r2SCAN run on Cs3Y(BO3)2 (space group P-3m1, No. 164) finished: calculated band gap = 3.34 eV
HISS run on Cd2PbSTe2 (space group P3m1, No. 156) finished: calculated band gap = 1.31 eV
rVV10 run on C18H12ClN3O3 (space group P-1, No. 2), at 8 GPa finished: calculated band gap = 1.91 eV
TPSSh run on C6H7BrO3 (space group P1, No. 1) finished: calculated band gap = 5.77 eV